crystal & symmetry & method & energy above hull [meV/atom] & cohesive energy [eV/atom] & states at Fermi level [per eV per atom] & unenhanced Sommerfeld coefficient [mJ/(mol K²)] & density [g/cm³] \\
\hline
Sc$_4$FeGa & P-1 & r2SCAN & 88 & 4.16 & 0.55 & 7.80 & 4.08 \\
LaRh$_3$GaB & Cmcm & r2SCAN & 72 & 5.62 & 0.16 & 2.34 & 8.57 \\